Computed values

monoclinic Ba3Cd2MgO6 (C2) by WC → cell volume V (Z = 2) 443.7 Å³
monoclinic Nb2S7Zr (P21/m) by r2SCAN+rVV10 → cell volume V 413.8 Å³, number of atoms in the cell 20
CdHgZnS3 (P3m1) by DFT (PBE) → cell volume V (Z = 1) 147.2 Å³
half-Heusler TaCoSn (F-43m) by PET-OMat-S (machine-learned potential) → cell volume V (12 atoms) 212.1 Å³
hexagonal AsBNb2 (P63/mmc) by HSE06 hybrid DFT → cell volume V (8 atoms) 117.1 Å³, volume per atom 14.63 Å³
cubic AuRb (Fm-3m) by r2SCAN+rVV10 → cell volume V (Z = 4) 320.6 Å³
tetragonal CoPdSi2 (P4mm) by PET-OMat-S (machine-learned potential) → cell volume V 51.49 Å³, number of formula units Z 1, volume per atom 12.87 Å³
cubic Cl2Ti (Fm-3m) by MACE-MPA-0 (machine-learned potential) → cell volume V 238.5 Å³, number of formula units Z 4
O1-CoO2 (P-3m1) by r2SCAN+U → cell volume V (3 atoms) 31.44 Å³, volume per atom 10.48 Å³
orthorhombic Cs2CuP (Cmcm) by r2SCAN meta-GGA → cell volume V (16 atoms) 528.2 Å³, volume per atom 33.01 Å³
orthorhombic O6Pb2TiZr (Imm2) by DFT (PBE) → cell volume V (20 atoms) 277.4 Å³
orthorhombic FeNb5 (Cmmm) by r2SCAN meta-GGA → cell volume V 202.9 Å³, number of formula units Z 2